{"compound": "scandium tin sulfide (Sc5SnS4)", "space_group": "R-3m, #166", "method": "DFT (PBE)", "volume of the unit cell (hexagonal axes, 30 atoms) [Å³]": 572.4, "volume per atom [Å³]": 19.08}
{"compound": "BaMn2As2", "space_group": "I4/mmm", "method": "r2SCAN meta-GGA", "volume of the unit cell [Å³]": 233.7, "number of formula units Z": 2}
{"compound": "TiCuAl4", "space_group": "P4/nmm", "method": "PET-OMAD-S (machine-learned potential)", "volume of the conventional unit cell [Å³]": 212.7, "number of atoms in the cell": 12, "volume per atom [Å³]": 17.73}
{"compound": "HBO2", "space_group": "P1", "method": "r2SCAN meta-GGA", "conventional cell volume [Å³]": 55.68, "number of formula units Z": 2}
{"compound": "potassium oxide (KO8)", "space_group": "I4mm, #107", "method": "r2SCAN meta-GGA", "unit cell volume [Å³]": 272.5, "number of atoms in the cell": 18}
{"compound": "scandium gallium nitride (Sc3GaN4)", "space_group": "P-43m, #215", "method": "DFT-LDA", "volume of the conventional unit cell [Å³]": 105.1, "number of formula units Z": 1}
{"compound": "B2O3", "space_group": "P6_3/m, #176", "method": "r²SCAN+rVV10", "unit cell volume (Z = 4) [Å³]": 219.8}
{"compound": "scandium titanium ruthenium silicide (Sc2TiRu3Si3)", "space_group": "Amm2, #38", "method": "HSE06 hybrid DFT", "unit cell volume [Å³]": 264.4, "number of atoms in the cell": 18}
{"compound": "Cs2NiAs2", "space_group": "Cmcm", "method": "DFT (PBE)", "volume of the conventional unit cell [Å³]": 663.2, "number of formula units Z": 4, "volume per atom [Å³]": 33.16}
{"compound": "potassium gold antimonide (K3Au3Sb2)", "space_group": "R-3m, #166", "method": "PET-MAD-S 1.6 (machine-learned potential)", "unit cell volume (hexagonal axes) [Å³]": 734.5, "number of formula units Z": 3}
{"compound": "cubic Ag2O", "method": "DFT-LDA", "volume of the conventional unit cell (6 atoms) [Å³]": 100.3, "volume per atom [Å³]": 16.71}
{"compound": "Ba6NiCu intermetallic", "space_group": "P-31c, #163", "method": "r2SCAN meta-GGA", "unit cell volume (Z = 2) [Å³]": 806.6, "volume per atom [Å³]": 50.41}
{"compound": "ScB3C", "space_group": "Cmmm", "method": "r2SCAN meta-GGA", "cell volume (Z = 4) [Å³]": 195.6}
{"compound": "FeNi intermetallic", "space_group": "Cm, #8", "method": "r2SCAN meta-GGA", "unit cell volume (12 atoms) [Å³]": 135.2}
{"compound": "CuAlCOCl4", "space_group": "P-1, #2", "method": "HSE06+D3(BJ)", "volume of the unit cell [Å³]": 368.1, "number of atoms in the cell": 16, "volume per atom [Å³]": 23.01}
{"compound": "RaMgPH", "space_group": "P3m1, #156", "method": "SOGGA", "cell volume V [Å³]": 85.80, "number of formula units Z": 1}
{"compound": "In4P3Bi", "space_group": "P-43m", "method": "revPBE0", "conventional cell volume [Å³]": 229.6, "number of atoms in the cell": 8, "volume per atom [Å³]": 28.70}
{"compound": "Sr16Cu8O23", "space_group": "P-1", "method": "r²SCAN+U", "volume of the unit cell [Å³]": 696.5, "number of atoms in the cell": 47, "volume per atom [Å³]": 14.82}
{"compound": "indium plutonium chloride (InPuCl4)", "space_group": "C2/c, #15", "method": "r²SCAN+rVV10", "unit cell volume [Å³]": 729.4, "number of atoms in the cell": 24}
{"compound": "Mn2Rh2BiSb", "space_group": "P-4m2", "method": "DFT (PBEsol)", "unit cell volume (Z = 1) [Å³]": 112.7}
{"compound": "indium tin iodide (InSnI3)", "space_group": "C2/m, #12", "method": "HSE06 hybrid DFT", "volume of the unit cell [Å³]": 874.8, "number of formula units Z": 4}
{"compound": "MgBiVO5", "space_group": "P21/c", "method": "DFT (PBEsol)", "unit cell volume [Å³]": 444.2, "number of atoms in the cell": 32, "volume per atom [Å³]": 13.88}
{"compound": "Zr3PbO8", "space_group": "P-43m", "method": "PET-OMat-S+D3(BJ) (machine-learned potential)", "unit-cell volume [Å³]": 139.1, "number of atoms in the cell": 12}
{"compound": "ordered Mg0.5Zn0.5Se", "space_group": "P3m1, #156", "method": "WC", "volume of the conventional unit cell (4 atoms) [Å³]": 99.92}
{"compound": "Mg5Al3 intermetallic", "space_group": "Amm2, #38", "method": "DFT (PBE)", "volume of the conventional unit cell (16 atoms) [Å³]": 321.3, "volume per atom [Å³]": 20.08}
{"compound": "Ni10Si3O16", "space_group": "R-3m", "method": "r2SCAN meta-GGA", "volume of the conventional unit cell (hexagonal axes, 87 atoms) [Å³]": 810.0, "volume per atom [Å³]": 9.310}
{"compound": "alpha-ThC2", "method": "PET-OMATPES (a learned potential that was trained on r²SCAN), at its own relaxed structure and not DFT's", "cell volume [Å³]": 186.8, "number of formula units Z": 4}
{"compound": "Sr4NBiO", "space_group": "I4mm, #107", "method": "DFT-LDA", "unit cell volume [Å³]": 359.4, "number of atoms in the cell": 14}
{"compound": "ordered Al0.5Ga0.5P", "space_group": "P-4m2, #115", "method": "CHGNet 0.3.0 (machine-learned potential)", "unit-cell volume (4 atoms) [Å³]": 83.61}
{"compound": "silver ruthenium fluoride (Ag2RuF6)", "space_group": "P4_2/mnm, #136", "method": "r2SCAN meta-GGA", "cell volume (Z = 2) [Å³]": 280.6}
{"compound": "SnGeTeSe", "space_group": "Cm, #8", "method": "r2SCAN meta-GGA", "volume of the conventional unit cell [Å³]": 227.0, "number of formula units Z": 2}
{"compound": "ZnGeO2", "space_group": "P4mm", "method": "rev-vdW-DF2", "cell volume V (Z = 1) [Å³]": 60.17, "volume per atom [Å³]": 15.04}